DFT results

CsRbPuO₃ [#15]
functional: r2SCAN meta-GGA
magnitude of the Pu spin magnetic moment with spin-orbit coupling: 3.17 Bohr magnetons
net spin magnetic moment including spin–orbit interaction: 3.86 μB per formula unit

TaNi₂ on In₂AsP (001)
functional: r2SCAN with HSE06 band edges
remark: this method failed its lab check
Φ_Bn: -0.06 eV
Φ_Bp: 0.81 eV

Ni₂PdZn₄ [#139]
functional: r2SCAN meta-GGA
CIELAB lightness L*: 81
a* (CIELAB colour): 3
b* value: 11
C* value in CIELAB color space: 11

film of Ni₃Ir on a-HfO₂
functional: r2SCAN with HSE06 band edges
remark: a learned potential made the glass; doubtful
Φ_Bp: 3.46 eV

Sr₃Rh₄Sn₄ [#217]
functional: r2SCAN meta-GGA
plasma frequency ω_p: 2.28 eV
Fermi-surface rms average of v_F: 3.28 ×10⁵ m/s
electrical resistivity times electron MFP: 33.4 ×10⁻¹⁶ Ω m²

Ge₅Se₆ [#12]
functional: r2SCAN meta-GGA
C46: 5.1 GPa

Sc₄RhPd₂In [#166]
functional: r2SCAN meta-GGA
remark: metallic, and in good metals electrons carry most of the heat
B/G ratio: 3.32
speed of sound (longitudinal): 4.78 km s⁻¹
S-wave velocity V_S: 2.22 km s⁻¹
average sound speed v_avg: 2.50 km s⁻¹
θ_D: 280 K
minimum phonon thermal conductivity: 0.73 W/m·K

Ca₂Al₄Se₃S₅ [#1]
functional: HISS
calculated energy band gap: 5.0 eV